Simulation summary

At the HSE06 with spin–orbit coupling level, electrons in Ir$_2$CaB$_2$ (#70) shows a Seebeck coefficient at 900 K and a carrier concentration of 1e+18 cm⁻³ of 21 μV/K, a Seebeck coefficient at 900 K and a carrier concentration of 1e+19 cm⁻³ of 21 μV/K, a Seebeck coefficient at 900 K and a carrier concentration of 1e+20 cm⁻³ of 19 μV/K and a Seebeck coefficient at 900 K and a carrier concentration of 1e+21 cm⁻³ of 3 μV/K.

At the DFT (r2SCAN) level, the (111) surface of Heusler Pd$_2$YSb (terminated by a half-occupied layer of Sb over Pd) shows a work function φ of 4.6 eV.